{"compound": "Nb2Co4O9", "space_group": "P-3c1, #165", "method": "PBE0", "remark": "in its own antiferromagnetic order", "net magnetic moment [μB/formula unit]": 0.00}
{"compound": "CrHf3N4", "space_group": "Pm-3m, #221", "method": "DFT-r2SCAN", "remark": "another spin order may be lower", "net magnetic moment [μB/formula unit]": 3.36}
{"compound": "CaAlO(BO3)", "space_group": "Ccc2", "method": "DFT-r2SCAN", "net magnetic moment [μB/formula unit]": 0.00}
{"compound": "tetragonal FeTe", "space_group": "P4/nmm", "method": "optB88-vdW", "remark": "in its own antiferromagnetic order", "net magnetic moment [μB/formula unit]": 0.00}
{"compound": "Cs2Sc2Ti3O10", "space_group": "C2/c", "method": "r2SCAN+U+rVV10", "net magnetic moment [μB/formula unit]": 0.00}
{"compound": "Ni6Sn2GeSi", "space_group": "Pmm2", "method": "DFT-PBEsol", "net magnetic moment [μB/formula unit]": 0.00}
{"compound": "YCeLi2Se4", "space_group": "P2/m, #10", "method": "DFT-r2SCAN", "net magnetic moment [μB/formula unit]": 1.00}
{"compound": "GaMgCuSe3", "space_group": "Cm, #8", "method": "r2SCAN+rVV10", "net magnetic moment [μB/formula unit]": 0.00}
{"compound": "NiCo2Fe3", "space_group": "P-3m1, #164", "method": "PW91", "net magnetic moment [μB/formula unit]": 12.41}
{"compound": "AlOs3Tc4", "space_group": "Pmm2, #25", "method": "DFT-r2SCAN", "net magnetic moment [μB/formula unit]": 0.00}
{"compound": "Al3Ni4Si", "space_group": "R-3m, #166", "method": "DFT-r2SCAN", "net magnetic moment [μB/formula unit]": 0.00}
{"compound": "NiCo2V2Ti9C11", "space_group": "P4/mmm, #123", "method": "DFT-r2SCAN", "remark": "the magnetic order is undecided", "net magnetic moment [μB/formula unit]": 4.35}
{"compound": "ThAu2BaO4", "space_group": "C2/m, #12", "method": "DFT-HSE06", "net magnetic moment [μB/formula unit]": 0.00}
{"compound": "RbNa7C8O16", "space_group": "P1, #1", "method": "r2SCAN+rVV10", "net magnetic moment [μB/formula unit]": 0.00}
{"compound": "Rb2SiF6", "space_group": "P-3m1, #164", "method": "r2SCAN+rVV10", "net magnetic moment [μB/formula unit]": 0.00}
{"compound": "SiICl", "space_group": "C2/m, #12", "method": "DFT-r2SCAN", "net magnetic moment [μB/formula unit]": 0.00}
{"compound": "cubic Cu2Te", "method": "rev-vdW-DF2", "net magnetic moment [μB/formula unit]": 0.00}
{"compound": "Mn3Nb2Te", "space_group": "C2, #5", "method": "DFT-r2SCAN", "net magnetic moment [μB/formula unit]": 0.00}
{"compound": "NiMnSe2", "space_group": "R3m, #160", "method": "DFT (LDA)", "net magnetic moment [μB/formula unit]": 3.28}
{"compound": "FeRhPt", "space_group": "I4mm", "method": "DFT-PBEsol", "remark": "not the ground state", "net magnetic moment [μB/formula unit]": 2.92}
{"compound": "Ni16Mn6Si7", "space_group": "Fm-3m, #225", "method": "DFT-r2SCAN", "net magnetic moment [μB/formula unit]": 0.00}
{"compound": "ZnLiNaS2", "space_group": "P3m1, #156", "method": "DFT-r2SCAN", "net magnetic moment [μB/formula unit]": 0.00}
{"compound": "FeV2H6", "space_group": "I4/mmm, #139", "method": "DFT-r2SCAN", "net magnetic moment [μB/formula unit]": 0.00}
{"compound": "SnGaFe4Os2", "space_group": "Amm2, #38", "method": "LAK", "remark": "another spin order may be lower", "net magnetic moment [μB/formula unit]": 12.85}
{"compound": "MnMgAs2", "space_group": "R3m, #160", "method": "DFT (LDA)", "remark": "another spin order may be lower", "net magnetic moment [μB/formula unit]": 2.50}
{"compound": "GdSb2O4I", "space_group": "P4/mmm, #123", "method": "DFT-r2SCAN", "net magnetic moment [μB/formula unit]": 0.00}
{"compound": "Ni2Al2GeSi", "space_group": "Pnma", "method": "DFT-r2SCAN", "net magnetic moment [μB/formula unit]": 0.00}
{"compound": "Mn2CuAsSe4", "space_group": "Cm, #8", "method": "DFT (LDA)", "net magnetic moment [μB/formula unit]": 0.00}
{"compound": "MnEuRbO3", "space_group": "Cmcm, #63", "method": "r2SCAN+U", "net magnetic moment [μB/formula unit]": 0.00}
{"compound": "Cs2IrClBr5", "space_group": "I4mm", "method": "DFT (LDA)", "remark": "doubtful: the smearing may have much effect on the result", "net magnetic moment [μB/formula unit]": 0.36}
{"compound": "half-Heusler SnIrMn", "method": "DFT-PBEsol", "remark": "other calculations of this phase find no net moment", "net magnetic moment [μB/formula unit]": 3.36}
{"compound": "Cu2TmSi2", "space_group": "I4/mmm, #139", "method": "DFT-r2SCAN", "remark": "4f moments left out", "net magnetic moment [μB/formula unit]": 0.00}